DFT results

NiMgNa2As2 in P4/nmm
functional: r2SCAN
mass per unit volume: 3.81 g/cm³
cohesive energy E_c: 2.97 eV per atom
density of states at the Fermi energy: 0.293 per eV per atom

O3-ScNaO2, +2% biaxial strain in the (0001) plane, other dimensions held
functional: PBE
computed VBM–CBM gap: 4.12 eV

ZnTe in F-43m, -0.8% biaxial strain in the (001) plane
functional: SevenNet-l3i5 (machine-learned potential)
strain energy per atom: 0.598 meV/atom
half-trace of the in-plane stress tensor (compression negative): -0.404 GPa

ZnIrScLu in P4/nmm
functional: r2SCAN
mass per unit volume: 10.81 g/cm³
cohesive energy E_c: 4.99 eV per atom
density of states at the Fermi energy: 0.512 per eV per atom

Pt2CuAl in I-4m2
functional: PBEsol
V/N: 13.9 A^3/atom

AlCoRhHf in P4mm
functional: PBE
density of states N(E) averaged over approximately E_F ± 0.2 eV: 0.563 states/eV per atom
average v_F: 3.439 10⁵ m/s

AuAg3S2 in C2/m
functional: r²SCAN+rVV10
mass per unit volume: 7.41 g/cm³
cohesive energy E_c: 3.31 eV per atom
lab value: AuAg3S2 (uytenbogaardtite, R-3c): density = 8.45 g/cm³ (calculated from cell, X-ray)

AlBP2 in P3m1, +3% uniaxial strain along [1-100]
functional: PBEsol
mean lateral strain ε_lat: -0.482 %